Computed values

Formula & Space group & Method & Result \\
\hline
B1 lanthanum monoselenide & - & revPBE+D3 & unit cell volume (Z = 4) 216.7 Å³ \\
BaBi2V4O16 & P-3 & r2SCAN+rVV10 & unit cell volume 346.2 Å³; number of atoms in the cell 23; volume per atom 15.05 Å³ \\
Ba2CaBiO6 & Fm-3m & r2SCAN meta-GGA & unit cell volume (40 atoms) 648.4 Å³ \\
SnSi & Cm & r2SCAN meta-GGA & unit cell volume 323.9 Å³; number of atoms in the cell 12 \\
TaSi₃CGe₃ & Pmm2 & DFT (PBEsol) & unit cell volume (Z = 1) 150.0 Å³ \\
Cu₂TeI₆ & R3̄ & PET-OMat-S+D3(BJ) (machine-learned potential) & unit cell volume (hexagonal axes, 27 atoms) 912.4 Å³ \\
Ir4Co & R-3m & DFT (PBEsol) & unit cell volume (hexagonal axes, 15 atoms) 201.6 Å³ \\
Cd2P3Cl & C2/c & r2SCAN meta-GGA & unit cell volume 543.1 Å³; number of formula units Z 4; volume per atom 22.63 Å³ \\